Simulation summary

According to r²SCAN, VGa₂O₄ in Imma has a magnetization M of 0.00 μB/atom.
According to r2SCAN+rVV10, ScCuCsS₃ in Cmcm (remark: the magnetic order is undecided) has a magnetization M of 0.00 μB/atom.
According to r2SCAN+U, WK₂F₆ in C2/m has a magnetization M of 0.00 μB/atom.
At the r²SCAN level, AlInV₄C₂ in P6̄m2 shows a magnetization M of 0.00 μB/atom.
According to r²SCAN, Rh₃Te₈ in R3̄ has a magnetization M of 0.00 μB/atom.
At the BLYP level, cerium tetraboride in P4/mbm shows a magnetization M of 0.00 μB/atom.
According to r²SCAN, AuCu₂Ge in P2₁/m has a magnetization M of 0.00 μB/atom.
According to r2SCAN+rVV10, K2Mn3Se4 in Ibam has a magnetization M of 0.00 μB/atom.
At the r2SCAN+U level, TiSrBaF₆ in P2₁ shows a magnetization M of 0.00 μB/atom.
At the r²SCAN level, Fe₆Ca₂P₅ in I4/mmm shows a magnetization M of 0.00 μB/atom.
At the r²SCAN level, HfSi2O6 in C2/c shows a magnetization M of 0.00 μB/atom.
At the r2SCAN+U level, IrMnCuO₆ in P1̄ shows a magnetization M of 0.00 μB/atom.